Calculated properties

(100) YTiGe surface [#129], YTiGe termination above YTiGe; DFT (r2SCAN); average surface stress (f_xx + f_yy)/2 (positive in tension): 1.4 N/m
BaCu2Au3 [#191]; DFT (r2SCAN); absorptive part ε_2 of the interband dielectric function averaged from 800 to 2500 nm: 35
Fe3Sn7 [#229]; DFT (r2SCAN); bulk modulus B: 59 GPa
C16H16NO2Ru [#2]; r2SCAN+rVV10; Ru quadrupolar coupling constant C_Q (absolute value): 121 MHz; max. NQR freq. (Ru): 33.3 MHz
Ba3SiS5 [Pnma]; r2SCAN+rVV10; m_e*[001]: 0.74 m_e; electron effective mass along b: 0.82 m_e; effective mass of electrons along the crystallographic a axis: 1.2 m_e
YScSe3 [#44]; r2SCAN+rVV10; energy separation between the two highest valence bands: 0.09 eV
pectolite (NaCa2Si3O8(OH)), vacant Ca site, 2i site at (0.36, 0.42, 0.15), under the growth conditions most favorable for the defect; r2SCAN with HSE06 band edges; formation energy in the -1 charge state with the Fermi level at the valence band maximum: 5.34 eV; formation energy in the -2 charge state with the Fermi level at the valence band maximum: 8.29 eV
Fr2TlLaCl6 [#225]; r2SCAN+rVV10; shortest La–Cl bond length: 2.76 Å; shortest Tl–Cl bond length: 3.02 Å; shortest Fr–Cl bond length: 4.08 Å
CaScAuSn [F-43m]; DFT (r2SCAN); R(450 nm): 48 %; R(550 nm): 49 %; R(633 nm): 44 %; R(650 nm): 44 %
AuBiOTe [Cmme]; PET-MAD-S 1.6 (machine-learned potential); lowest optical-branch frequency at the BZ center (negative for an imaginary mode): 15.33 1/cm
alpha-B [#166], biaxial ε_∥ = +0.8%, (11-20) plane; PBE0; theoretical bandgap energy: 2.7 eV; vs measured: unstrained B (phase not stated): band gap = 1.56 eV
Zn5Se4S [#160], n-type conduction; r2SCAN with spin–orbit coupling; (PF/τ)_max (300 K): 1.5 ×10¹⁰ W/(m K² s); (PF/τ)_max (600 K): 4.1 ×10¹⁰ W/(m K² s); (PF/τ)_max (900 K): 7.2 ×10¹⁰ W/(m K² s)
C2F4 [#14]; optB86b-vdW; cell volume per atom: 13 Å³/atom
PbB4O7 [#31], substitutional Ge on the B site, crystallographic site 4b, atomic coordinates (0.12, 0.67, 0.49); hybrid DFT (HSE06); ε(+/-) − E_v: 4.04 eV; E_c − ε(+/-): 1.59 eV; ε(-/3-) − E_v: 5.51 eV; E_c − ε(-/3-): 0.12 eV
BaAg4Se3 [Cmcm]; DFT (r2SCAN); bulk modulus B: 48 GPa
C10H13N3O6 [P1]; r2SCAN+rVV10 shifted to the HSE06 gap; long-wavelength limit of the optical refractive index n_∞: 1.69; high-frequency dielectric constant: 2.85; index of refraction n for 589 nm light: 1.72; long-wavelength refractive-index anisotropy: 0.278; birefringence at a wavelength of 589 nm: 0.308; V-number: 31
(10-10) Nb3V3Pt2 surface [#155], 8.1 Å thick; vdW-DF (remark: doubtful: it includes the strain energy of another functional's geometry); surface formation energy: 2.5 J/m²
In4P3As [P3m1]; rSCAN; heat of formation: -0.4 eV per atom
CaNi4Bi12 [#204]; r2SCAN+rVV10; abs. cross section per particle volume (small sphere in water, 400–700 nm): 12 μm²/μm³; abs. cross section per particle volume (small sphere in water, 700–1350 nm): 3.5 μm²/μm³
ilmenite-type TlSbO3 [#148], T = 300 K; r2SCAN+rVV10; median velocity of phonons carrying heat along the best-conducting direction: 1.8 km s⁻¹; median relaxation time of heat-carrying phonons along the highest-κ direction: 3.5 ps
Ni2Rh3Pt4 [#12]; DFT (r2SCAN); local magnetic moment on Ni: 1.03 μB
C12H14CoN4O6S2 [#14]; r2SCAN+rVV10; magnetic moment per atom: 0.1 Bohr magnetons per atom
Rb2Pt3S4 [#69], substitutional Cl on the S site; r2SCAN+rVV10 with HSE06 band edges; ε(+/0) − E_v: 1.22 eV; E_c − ε(+/0): 1.15 eV; ε(0/-) − E_v: 1.36 eV; E_c − ε(0/-): 1.01 eV
CaAgAl4 [#63]; DFT (r2SCAN); bulk modulus B: 72 GPa